Ac<sub>2</sub>N<sub>2</sub>NpTe<sub>2</sub> (C2/m) was studied in r2SCAN+rVV10, where its distance to the next valence band of its spin equals 0.02 eV.
Within r2SCAN+U, C<sub>2</sub>Fe<sub>2</sub>Li<sub>5</sub>O<sub>14</sub>P<sub>2</sub> (P1) is found to have a distance to the next valence band of its spin of 1.18 eV.
Na<sub>6</sub>NpO<sub>6</sub> (R-3) was studied in r²SCAN, where its distance to the next valence band of its spin equals 0.90 eV and its distance to the valence top of the other spin equals 0.80 eV.
AsNiO<sub>6</sub>Sb (P-31c) was studied in r2SCAN+U, where its distance to the next valence band of its spin equals 0.12 eV.